{"compound": "MgHg5S3Se3", "space_group": "P3m1, no. 156", "method": "DFT (LDA)", "unit cell volume [Å³]": 312.8, "number of atoms in the cell": 12}
{"compound": "In2HfO5", "space_group": "P-1, no. 2", "method": "DFT (r2SCAN)", "volume of the unit cell [Å³]": 406.7, "number of atoms in the cell": 32, "volume per atom [Å³]": 12.71}
{"compound": "Cs6Ta5NbBrF35", "space_group": "P1, no. 1", "method": "r2SCAN+rVV10", "volume of the conventional unit cell (Z = 1) [Å³]": 857.8}
{"compound": "Ba3Fe7O12(BO3)", "space_group": "R3, no. 146", "method": "DFT (r2SCAN)", "cell volume V (hexagonal axes) [Å³]": 1079, "number of formula units Z": 3}
{"compound": "Be3Hg2Se3Te2", "space_group": "Cm, no. 8", "method": "HISS+SOC", "conventional cell volume [Å³]": 462.1, "number of atoms in the cell": 20}
{"compound": "Pb3Sn3Se5Te", "space_group": "C2/m, no. 12", "method": "DFT (r2SCAN)", "unit-cell volume [Å³]": 703.8, "number of formula units Z": 2, "volume per atom [Å³]": 29.32}
{"compound": "L12 Pt3Sn", "space_group": "Pm-3m", "method": "DFT (r2SCAN)", "cell volume V [Å³]": 65.24, "number of atoms in the cell": 4, "volume per atom [Å³]": 16.31}
{"compound": "TaCu", "space_group": "Cmcm, no. 63", "method": "hybrid DFT (HSE06)", "unit-cell volume (Z = 4) [Å³]": 120.2}
{"compound": "calcite-type ScBO3", "method": "DFT (PBEsol)", "conventional cell volume (hexagonal axes) [Å³]": 299.3, "number of atoms in the cell": 30}
{"compound": "ordered LiCl0.6Br0.4", "space_group": "R-3m, no. 166", "method": "PET-MAD-S 1.6+D3(BJ) (machine-learned potential)", "conventional cell volume (hexagonal axes, 30 atoms) [Å³]": 531.1}
{"compound": "SrWO4", "space_group": "P21/c, no. 14", "method": "DFT (r2SCAN)", "volume of the unit cell (24 atoms) [Å³]": 376.6}
{"compound": "ThNiSn", "space_group": "P63mc, no. 186", "method": "DFT (r2SCAN)", "cell volume V (Z = 2) [Å³]": 136.7}